DFT results

MgTiAuPt in No. 216 was studied in OFR2, where its average volume per atom equals 16.1 Å3/atom.